HSE06 with spin–orbit coupling predicts that electrons in the conduction band of cubic perovskite caesium cadmium fluoride has a thermopower S with 1e+18 carriers/cm³ at 300 K of -382 μV K⁻¹, a thermopower S with 1e+19 carriers/cm³ at 300 K of -194 μV K⁻¹ and a thermopower S with 1e+20 carriers/cm³ at 300 K of -58 μV K⁻¹.

r2SCAN with spin–orbit coupling predicts that electrons in the conduction band of Zn2SnGeAs4 in I-4 (remark: The undoped crystal's own electrons and holes change the coefficient by 10 μV/K or more up to 10¹⁸ per cm³ at 900 K, and the second set's often at heavier doping and lower temperature too. Those values hang on the gap, and on giving electrons and holes the same relaxation time. r2SCAN usually makes a gap too narrow. HSE06 gives these bands a gap of 0.82 eV) has a thermopower S with 1e+18 carriers/cm³ at 300 K of -106 μV K⁻¹, a thermopower S with 1e+19 carriers/cm³ at 300 K of -42 μV K⁻¹ and a thermopower S with 1e+20 carriers/cm³ at 300 K of -63 μV K⁻¹.

r2SCAN with spin–orbit coupling predicts that holes in C4H6ClCuN10 in P2/c (remark: The undoped crystal's own electrons and holes change the coefficient by 10 μV/K or more up to 10¹⁸ per cm³ at 300 K, up to 10²⁰ at 600 K and up to 10²⁰ at 900 K, and the second set's often at heavier doping and lower temperature too. Those values hang on the gap, and on giving electrons and holes the same relaxation time. r2SCAN usually makes a gap too narrow. HSE06 gives these bands a gap of 1.34 eV; The holes are so heavy that they may hop rather than move in bands, which the calculation assumes) has a thermopower S with 1e+18 carriers/cm³ at 300 K of 720 μV K⁻¹, a thermopower S with 1e+19 carriers/cm³ at 300 K of 538 μV K⁻¹, a thermopower S with 1e+20 carriers/cm³ at 300 K of 338 μV K⁻¹ and a thermopower S with 1e+21 carriers/cm³ at 300 K of 128 μV K⁻¹.

HSE06 with spin–orbit coupling gives holes in Cu2InGaTe2Se2 in C2 a thermopower S with 1e+18 carriers/cm³ at 300 K of 374 μV K⁻¹, a thermopower S with 1e+19 carriers/cm³ at 300 K of 202 μV K⁻¹, a thermopower S with 1e+20 carriers/cm³ at 300 K of 99 μV K⁻¹ and a thermopower S with 1e+21 carriers/cm³ at 300 K of 40 μV K⁻¹.